Computed values

1. VMoP2 (Imm2): r2SCAN N_3d(EF) of V in states/(eV·V atom) 1.04, N_4d(EF) of Mo in states/(eV·Mo atom) 0.67, N_3p(EF) of P in states/(eV·P atom) 0.11
2. W2FeIr9 (P4/mmm): r2SCAN N_5d(EF) of W in states/(eV·W atom) 0.22, N_3d(EF) of Fe in states/(eV·Fe atom) 0.26, N_5d(EF) of Ir in states/(eV·Ir atom) 0.34
3. La4GeAs2Se (P2/m): r2SCAN+rVV10 N_4p(EF) of Se in states/(eV·Se atom) 0.009
4. orthorhombic Hf2ZrSi (Cmcm): r2SCAN N_5d(EF) of Hf in states/(eV·Hf atom) 0.80, N_4d(EF) of Zr in states/(eV·Zr atom) 0.84, N_3p(EF) of Si in states/(eV·Si atom) 0.14